Calculated properties

V2Mn3CoGa2 [R3m] by r2SCAN => number of electrons in occupied 4s states per Ga atom 1.3, occupied Ga 4s band center relative to the Fermi level -7.76 eV, number of electrons in occupied 4p states per Ga atom 3.0, occupied Ga 4p band center relative to the Fermi level -3.57 eV
Cs2Li4BiAs [Pmm2, #25] by r2SCAN+rVV10 => effective hole mass parallel to a 0.17 mₑ, mh* along b 0.87 mₑ, hole mass parallel to the c-axis 14 mₑ
In2Ga2AlAs5 [I-4m2, #119], +1.6% biaxial strain in the (001) plane, other dimensions held by PBEsol (remark: without LO-TO splitting) => highest-frequency Γ mode without LO–TO splitting 344 cm-1
Y3RuGa3Ge2 [P-62m] by PBEsol => average volume per atom 19 Å3/atom
YAsO3 [R3m, #160] by r2SCAN => formation energy -2.6 eV per atom
Ag2ZnCl4 [Fmm2, #42] by HSE06 (remark: doubtful: it includes the strain energy of another functional's geometry) => ΔE relative to the I-4 configuration -8.465 meV per atom
Nb6NiCu [I4/mmm, #139] by r2SCAN => main component Vzz of the EFG tensor at Ni 1.08 ×10²¹ V/m², EFG asymmetry parameter η at the Ni site 0.00, absolute value of the nuclear quadrupole coupling constant of nickel 4.24 MHz, frequency of the uppermost Ni NQR line 2.12 MHz, main component Vzz of the EFG tensor at Cu -1.36 ×10²¹ V/m², EFG asymmetry parameter η at the Cu site 0.00
C13H12Cl2N4OPb [P-1] by r2SCAN+rVV10 => Pugh ratio (K/G) 2.54, longitudinal acoustic velocity 3.51 km s⁻¹, shear wave velocity 1.78 km s⁻¹, vm 2.00 km s⁻¹, Debye temperature TD 269 K, κph,min 0.81 W/(m K)
BaMg2PtGe [I4mm, #107] by r2SCAN => reflectance at 450 nm 50 %, reflectance at 550 nm 55 %, reflectance at 633 nm 55 %, reflectance at 650 nm 55 %
V6Cr5Ge [Immm, #71] by r2SCAN => electronic density of states at the Fermi level N(EF) 0.75 per eV per atom
ordered PbSe0.8Te0.2 [C2/m, #12] by PBEsol => wavenumber of the lowest-lying optical phonon at the Brillouin zone centre (negative if imaginary) 37.30 cm-1
ZnTaO3F [P-1, #2], sulfur atom occupying a fluorine lattice site by r2SCAN with HSE06 band edges (remark: further charges may be stable) => emission FWHM at 300 K for electron capture in charge state 0 0.63 eV
Ga3Ge [Fm-3m] by r2SCAN => calculated E_gap 0.0 eV
Zr4N3 [C2/m, #12], (001) surface by r2SCAN => work function Φ 3.4 eV
Zn3SbBr3 [Pm, #6] by r2SCAN+rVV10 => b-axis electron effective mass 0.24 mₑ, electron effective mass in a direction tilted 3 degrees from the a axis 0.25 mₑ, electron m* at 3° relative to the a–b plane normal 0.32 mₑ
ordered Sr0.75Ca0.25S [Cmmm, #65], at 600 K by r2SCAN+rVV10 => median mean free path (MFP) of heat-conducting phonons 29 nm, median group velocity vg of the heat carriers 2.7 km s⁻¹, median relaxation time τ of the heat carriers 9.8 ps